{"compound": "monoclinic Ni5Ge3(001) deposited on monoclinic ScAl3N4(010) [wurtzite (11-20)]", "method": "r2SCAN+rVV10", "shortest nearest-neighbor distance across the interface [Å]": 1.92, "interface dipole barrier [eV]": 1.10}
{"compound": "SrLaCu2", "space_group": "R3m", "method": "r2SCAN+rVV10", "total magnetic moment per atom [Bohr magnetons per atom]": 0.00}
{"compound": "Fr2LiCeI6", "space_group": "Fm-3m, cubic", "method": "r2SCAN+U", "occupation n_5d per Ce atom": 1.8, "occupation n_4f per Ce atom": 1.2, "occupied Ce 4f band center relative to the valence band maximum [eV]": -0.10, "occupation n_5p per I atom": 5.5, "occupied I 5p band center relative to the valence band maximum [eV]": -1.55}
{"compound": "YRhCuGe2", "space_group": "I-4m2, tetragonal", "method": "r2SCAN", "stiffness matrix element C11 [GPa]": 183, "stiffness matrix element C12 [GPa]": 73.5, "stiffness matrix element C13 [GPa]": 109, "stiffness matrix element C33 [GPa]": 192, "stiffness matrix element C44 [GPa]": 55.4, "stiffness matrix element C66 [GPa]": 33.8}